Simulation summary

When ZnFeF4 (Cmmm) is calculated with r2SCAN+U, the F_vib(50 K) is 47 meV atom⁻¹, the F_vib(100 K) is 45 meV atom⁻¹, the F_vib(200 K) is 33 meV atom⁻¹, the F_vib(298 K) is 12 meV atom⁻¹, the F_vib(600 K) is -94 meV atom⁻¹ and the F_vib(1000 K) is -291 meV atom⁻¹.

We ran HSE06+BSE on Ra2YBiO6 (C2/m) and found that its binding energy of the first direct exciton is 0.712 eV and its refractive index at λ = 589 nm from the Bethe–Salpeter equation is 2.208.

When SrMoF6 (I4/m) (-2% uniaxial strain along [110]) is calculated with DFT-r2SCAN, the c lattice constant is 8.745 Å, the calculated density is 3.065 g/cm3 and the average nearest-neighbor distance ⟨d_NN⟩ is 2.008 Å.

We ran DFT-r2SCAN on Ca2Au4SnGe3 (P-4m2) and found that its resistivity–mean free path product along the worst axis is 16.7 ×10⁻¹⁶ Ω m².